Simulation summary

Crystal; Symmetry; Case; Theory; Lattice thermal conductivity along the a axis within a single 100 nm grain [W m⁻¹ K⁻¹]; Intragranular κ_lat along the b axis (grain size 100 nm) [W m⁻¹ K⁻¹]; κ_L ∥ c (within one 100 nm grain) [W m⁻¹ K⁻¹]
trigonal NiNb2O6; P321; temperature: 600 K; r2SCAN+U; 2.2; 2.2; 2.6